First-principles data

Tl3LiTe2 in Ibam / r²SCAN+rVV10 / unit-cell volume: 760.6 Å³ / number of formula units Z: 4
tetragonal InAgS2 / PET-OMat-S (machine-learned potential) / unit cell volume: 403.6 Å³ / number of atoms in the cell: 16
Mg23RuW8O48 in P1 / r²SCANh / unit cell volume (Z = 1): 811.2 Å³
LaPoF in P63/mmc / r²SCAN+rVV10 / volume of the conventional unit cell (6 atoms): 150.5 Å³ / volume per atom: 25.09 Å³
Ga5W4Ta2B3 in C2 / r2SCAN meta-GGA / cell volume V (28 atoms): 388.7 Å³
Cd2ZnS3 in P3m1 / DFT (PBE) / unit cell volume (Z = 1): 144.4 Å³
ScFBrI in R3m / rVV10 / unit cell volume (hexagonal axes, 12 atoms): 282.6 Å³ / volume per atom: 23.55 Å³
Bi3Ga3Cd3SeS2 in Cm / r2SCAN meta-GGA / conventional cell volume: 701.0 Å³ / number of atoms in the cell: 24
Sn2SeH2 in C2/m / DFT-LDA / conventional cell volume: 382.8 Å³ / number of atoms in the cell: 20 / volume per atom: 19.14 Å³
CuNiCa2As2 in P-6m2 / HSE06 hybrid DFT / unit cell volume (Z = 1): 118.8 Å³ / volume per atom: 19.80 Å³
Re5Sc in C2/m / r2SCAN meta-GGA / cell volume V: 183.6 Å³ / number of formula units Z: 2
MnZnO3 in R-3 / PBE+U / unit cell volume (hexagonal axes, Z = 6): 308.1 Å³
Ir4EuSrGe4 in Cmmm / DFT (PBEsol) / unit cell volume (Z = 2): 364.2 Å³ / volume per atom: 18.21 Å³
Ni2ZnO4 in I41/a / DFT (PBEsol) / conventional cell volume: 271.0 Å³ / number of atoms in the cell: 28
MgCu2-type Al2Ce / revTPSS / volume of the conventional unit cell: 491.3 Å³ / number of atoms in the cell: 24
TaBa2N3 in C2/c / r2SCAN meta-GGA / volume of the conventional unit cell (Z = 8): 973.0 Å³ / volume per atom: 20.27 Å³